NiCu4 (C2/m) | DFT-HSE06 | volume of the unit cell (Z = 2) 116.0 Å³
CaGe2 (I4/mmm) | DFT-PBE | volume of the unit cell 153.9 Å³ | number of formula units Z 2
InNb4Ti (Amm2) | DFT-PBEsol | unit cell volume (Z = 2) 214.1 Å³
ZnSn5O6 (Pm) | r2SCAN+D3(BJ) | unit cell volume 206.9 Å³ | number of formula units Z 1